Simulation summary

orthorhombic GaMn$_3$As$_2$ (Cmcm, #63) was studied in r2SCAN, where its unit cell volume equals 396.7 Å³ and its number of formula units Z equals 4.